DFT results

We ran MPB, on r²SCAN with the gap of HSE06 on BaSrMgWO6 (space group F-43m) and found that its minimum pitch between two waveguides at 532 nm is 867 nm.